monoclinic Al2In2SnO8 in C2/m by DFT (r2SCAN) -> volume per atom 12.7 Å³/atom
monoclinic Cu2In2TeS3 in C2 by DFT (r2SCAN) -> specific heat at constant volume at 298 K 0.321 J/(g K)
rhombohedral MgScAlO4 in R3m by DFT (r2SCAN) (remark: signs depend on the cell's orientation) -> electro-optic coefficient r22 0.86 pm/V, electro-optic coefficient r33 0.59 pm/V, electro-optic coefficient r13 0.27 pm/V, electro-optic coefficient r51 -0.01 pm/V
triclinic C12H16N6O20Zn in P-1 by r²SCAN+rVV10 shifted to the HSE06 gap -> long-wavelength refractive index 1.89, ε_inf 3.59, real refractive index (589 nm) 2.05, optical anisotropy Δn in the long-wavelength limit 0.615, Δn at 589 nm 0.801, constringence 4.6
crystalline TaTiN2 on amorphous ZrO2 with 7 O/nm² between them by DFT (r2SCAN) (remark: a learned potential made the glass; this method failed its lab check) -> effective work function of the metal on the dielectric 4.944 eV
tetragonal MoIr3Pt4 in I4/mmm by PET-OMat-S (machine-learned potential) -> formation energy from the elements -0.07 eV per atom
monoclinic PtSnSb in P21/c by DFT (r2SCAN) -> shortest Pt–Sb distance 2.67 Å, shortest Pt–Sn distance 2.68 Å
orthorhombic RbHg2InS4 in I222 by r²SCAN+rVV10 shifted to the HSE06 gap -> long-wavelength refractive index 2.29, ε_inf 5.25, real refractive index (589 nm) 2.42, optical anisotropy Δn in the long-wavelength limit 0.367, Δn at 589 nm 0.434, constringence 13
rhombohedral LaCuAu4Al2 in R-3m by DFT (r2SCAN) -> electronic density of states N(E_F) with SO coupling 0.35 per eV per atom
triclinic (N2H6)(C2O2N8) in P-1 by r²SCAN+rVV10 -> B/G ratio 1.49, longitudinal sound velocity 4.80 km s⁻¹, shear-wave speed c_s 2.85 km s⁻¹, average speed of sound 3.16 km s⁻¹, Debye characteristic temperature 461 K, lower limit of lattice thermal conductivity 1.4 W/m-K
tetragonal ZrTi2AlIn2 in I4/mmm by r²SCAN+SOC -> volume per atom 19.0 Å³/atom
FePtSb5As in C2/m by DFT (r2SCAN) -> G 65 GPa, Young's modulus of elasticity 159 GPa
tetragonal BaMg2AuSi in I4mm by DFT (r2SCAN) -> compression modulus 54 GPa
orthorhombic SnC5Si2 in Amm2 by DFT-PBEsol -> electronic DOS in a window of about ±0.2 eV centered on the Fermi energy 0.180 states/eV per atom
InF3 in Pm-3m, holes by HSE06 with spin–orbit coupling -> peak thermoelectric power factor per relaxation time at 300 K 32 ×10¹⁰ W/(m K² s), peak thermoelectric power factor per relaxation time at 600 K 56 ×10¹⁰ W/(m K² s), peak thermoelectric power factor per relaxation time at 900 K 80 ×10¹⁰ W/(m K² s)
tetragonal CsRbNa2S2 in P4mm by r²SCAN+rVV10 -> volume per atom 28.5 Å³/atom